Calculated properties

tetragonal intermetallic Ta<sub>5</sub>VIr<sub>2</sub> (space group No. 115) | r²SCAN | interband ε2 (3 eV) 19 | interband ε2 (5 eV) 11
orthorhombic intermetallic Ca<sub>2</sub>Cu<sub>3</sub>In (space group No. 69) | r²SCAN | interband ε2 (3 eV) 6.1 | interband ε2 (5 eV) 3.7